With r2SCAN+rVV10, we obtain for Sc4Ge4NO2F27 in P1 a volume of the conventional unit cell of 439.7 Å³ and a number of atoms in the cell of 38. Calculations on GaTiO3 in P-3 with DFT-r2SCAN yield a volume of the conventional unit cell (10 atoms) of 134.1 Å³. Calculations on BaPdAgZn in R3m, rhombohedral with DFT-r2SCAN yield a volume of the conventional unit cell (hexagonal axes) of 297.6 Å³ and a number of formula units Z of 3. Calculations on Lu2AsO2 in I4/mmm, tetragonal with DFT (LDA) yield a volume of the conventional unit cell of 161.4 Å³ and a number of atoms in the cell of 10. With DFT-r2SCAN, we obtain for calcite-type MnCO3 a volume of the conventional unit cell (hexagonal axes, Z = 6) of 306.3 Å³. Calculations on Ba2YCu2F11 in P32, trigonal with DFT-r2SCAN yield a volume of the conventional unit cell (48 atoms) of 694.1 Å³. Calculations on CsPo in Fm-3m with DFT-r2SCAN yield a volume of the conventional unit cell of 488.3 Å³ and a number of atoms in the cell of 8. Calculations on MgZr6Sn in P-6m2, hexagonal with SCAN+rVV10 yield a volume of the conventional unit cell of 176.9 Å³ and a number of formula units Z of 1. With GFN1-xTB (tight binding), we obtain for ordered W0.25Mo0.75S2 in Pmm2, orthorhombic (remark: doubtful: it relaxed to a cell whose proportions differ from the given one's by over 8%) a volume of the conventional unit cell of 210.9 Å³, a number of atoms in the cell of 12 and a volume per atom of 17.57 Å³. Calculations on Y3Mg5 in Cmmm with DFT-r2SCAN yield a volume of the conventional unit cell of 423.8 Å³ and a number of formula units Z of 2. With r2SCAN+rVV10, we obtain for Ruddlesden-Popper Ba2SnO4 a volume of the conventional unit cell of 228.1 Å³, a number of atoms in the cell of 14 and a volume per atom of 16.29 Å³. Calculations on Pb3Zn2CdS3Se3 in Cm with DFT-HSE06 yield a volume of the conventional unit cell of 681.7 Å³ and a number of atoms in the cell of 24. Calculations on Ba3VRh2O9 in P63/mmc, hexagonal with PBE+U yield a volume of the conventional unit cell (30 atoms) of 402.9 Å³ and a volume per atom of 13.43 Å³. With DFT-r2SCAN, we obtain for Zn2NHF2 in Cc, monoclinic a volume of the conventional unit cell of 313.4 Å³ and a number of atoms in the cell of 24. Calculations on L12 ZrPt3 in Pm-3m with vdW-DF2 yield a volume of the conventional unit cell of 72.33 Å³ and a number of formula units Z of 1. Calculations on RbNaMnCl4 in P21/m with r2SCAN+U+rVV10 yield a volume of the conventional unit cell of 389.1 Å³ and a number of atoms in the cell of 14. With DFT-r2SCAN, we obtain for La3PbO in Pm-3m, cubic a volume of the conventional unit cell of 131.2 Å³ and a number of atoms in the cell of 5. With DFT-r2SCAN, we obtain for Rb3Co2H9 in C2/m a volume of the conventional unit cell (28 atoms) of 364.6 Å³. Calculations on LiBe6H13 in P21, monoclinic with DFT-r2SCAN yield a volume of the conventional unit cell (Z = 2) of 319.2 Å³. With r2SCAN+D3, we obtain for SbF3 in Ama2, orthorhombic a volume of the conventional unit cell (Z = 4) of 254.1 Å³ and a volume per atom of 15.88 Å³. With DFT-PBEsol, we obtain for Zn5SSe2Te2 in Imm2 a volume of the conventional unit cell of 477.0 Å³ and a number of atoms in the cell of 20. Calculations on AgSnBi in F-43m, cubic with SevenNet-0 (machine-learned potential) yield a volume of the conventional unit cell of 340.0 Å³ and a number of atoms in the cell of 12. With PET-OMat-S (machine-learned potential), we obtain for ScSb in Pm-3m a volume of the conventional unit cell of 47.69 Å³ and a number of atoms in the cell of 2. With DFT-r2SCAN, we obtain for Lu2Mg5O8 in I4/mmm, tetragonal a volume of the conventional unit cell (Z = 2) of 334.8 Å³.